Crystal, Symmetry, Functional, Remark, Result
Mn₂CuAgAs₂, "Pm, #6", DFT (LDA), -, net magnetic moment 0.00 μB/formula unit
NiLaO₃, "P2₁/c, #14", DFT (r2SCAN), the magnetic order is undecided, net magnetisation per formula unit 0.00 μ_B
In3GaSnSb2Te, Cm, r²SCAN+rVV10, -, total magnetic moment per formula unit 0.00 μB
LiSbSeS, Cc, r²SCAN+rVV10, -, net magnetic moment 0.00 μB per formula unit
In₂Ca₂O₅, "Cmcm, #63", hybrid DFT (HSE06), -, total spin moment per formula unit 0.00 μB
Ra4AcSbPo4, I4/mmm, r²SCAN+rVV10, -, magnetic moment per formula unit 0.00 μB
Fe2Ir9Zn, P4/mmm, DFT (r2SCAN), -, magnetic moment 0.00 μB/formula unit
CuCd(OH)Cl2, P-3m1, r²SCAN+rVV10, -, net magnetic moment 0.00 μB/formula unit
PtB (platinum monoboride), "P6̄m2, #187", r²SCAN+rVV10, -, net moment per formula unit 0.00 μB
FeLiNa₂F₆, "P2₁/c, #14", r²SCAN+U, -, magnetic moment per formula unit 0.00 μB
Pt₆MnLi₅, "Immm, #71", r²SCAN+rVV10, not the ground state, net magnetic moment 4.59 μB per formula unit
MgRh2Te4, C2/m, DFT (r2SCAN), -, net magnetic moment 0.00 μB per formula unit
ZnMgBaS₃, "Pmn2₁, #31", DFT (r2SCAN), -, total spin moment 0.00 μB/formula unit
VNaO₂, "Pnma, #62", r²SCAN+U, -, total magnetic moment per formula unit 0.00 μB
ZnVO3, P-1, hybrid DFT (HSE06), -, total magnetic moment per formula unit 1.0 μB
WCr₂Se₅, "P312, #149", r²SCAN+rVV10, the magnetic order is undecided, magnetic moment 6.01 μB per formula unit